monoclinic Zr3Ti6CN2 [C2/m, #12] by r2SCAN+SOC → cell volume (Z = 2) 369.1 Å³
SbAsTe3 [C2/m] by rVV10 → unit cell volume 640.8 Å³, number of formula units Z 4
orthorhombic TaW3Mo4Ru4Pt4 [Immm, #71] by HISS → unit-cell volume (Z = 2) 469.5 Å³
AgGeAsS [R3m] by r2SCAN → unit cell volume (hexagonal axes, Z = 3) 277.6 Å³